First-principles data

We ran revPBE+D3 on Tl<sub>2</sub>CeP<sub>2</sub>S<sub>7</sub> (space group P2<sub>1</sub>/c) (remark: D3 may have made this false; it relaxed far from the starting structure) and found that its cell volume V is 1231 Å³, its number of formula units Z is 4 and its volume per atom is 25.64 Å³. We ran r2SCAN on Ta<sub>3</sub>Fe<sub>20</sub>B<sub>6</sub> (space group Fm-3m) and found that its unit cell volume (116 atoms) is 1242 Å³. When CaSb<sub>2</sub>TiO<sub>6</sub> (space group R3) is calculated with MACE-MPA-0 (machine-learned potential), the unit-cell volume (hexagonal axes) is 468.5 Å³ and the number of formula units Z is 3. When Hf<sub>2</sub>SnPtS<sub>8</sub> (space group P3m1) is calculated with r2SCAN+rVV10, the unit cell volume is 259.4 Å³ and the number of formula units Z is 1.